First-principles data

ZrHfSi2 (Pmc21) by MACE-MPA-0 (machine-learned potential) → unit-cell volume (8 atoms) 138.4 Å³, volume per atom 17.30 Å³